Calculated properties

When NaCl-type hafnium(IV) carbide is calculated with r²SCAN, harmonic, the top of the phonon spectrum by r2SCAN is 706 cm⁻¹, the lowest phonon among the waves that double the cell (negative if imaginary) by r2SCAN is 131 cm⁻¹ and the ratio of the lowest phonon gap's upper edge to its lower by r2SCAN (1 if there is no gap) is 1.72.
We ran r²SCAN, harmonic on ordered Hf₀.₅Zr₁.₅C in P3̄m1 and found that its top of the phonon spectrum by r2SCAN is 586 cm⁻¹, its lowest phonon among the waves that double the cell (negative if imaginary) by r2SCAN is 32 cm⁻¹, its ratio of the lowest phonon gap's upper edge to its lower (1 if there is no gap) by r2SCAN is 1.89 and its harmonic heat capacity per volume at 298 K by r2SCAN is 1.995 MJ/(m³·K).